Simulation summary

We ran r2SCAN meta-GGA on LaTiN2 [Pmmn] and found that its volume of the unit cell (8 atoms) is 111.9 Å³.

When BaScGeH [P-6m2] is calculated with PET-MAD-S 1.6+D3(BJ) (machine-learned potential), the volume of the unit cell is 89.85 Å³ and the number of atoms in the cell is 4.

When Fe₂Mn₆V₇ [P4/mmm] is calculated with r2SCAN meta-GGA, the volume of the unit cell is 391.2 Å³ and the number of atoms in the cell is 30.

When NbTiCN [I-4m2] is calculated with DFT (PBEsol), the volume of the unit cell (16 atoms) is 163.8 Å³.

When SrO2 [I4/mmm] is calculated with MACE-MPA-0+D3(BJ) (machine-learned potential), the volume of the unit cell is 86.43 Å³, the number of atoms in the cell is 6 and the volume per atom is 14.40 Å³.

When TiCuTlF₆ [P-31c] is calculated with r2SCAN meta-GGA, the volume of the unit cell is 307.3 Å³ and the number of atoms in the cell is 18.

When Rb4AuO4 [I4/m] is calculated with r2SCAN meta-GGA, the volume of the unit cell is 379.4 Å³ and the number of atoms in the cell is 18.

We ran r2SCAN meta-GGA on IrYB [Pbca] and found that its volume of the unit cell (24 atoms) is 412.3 Å³.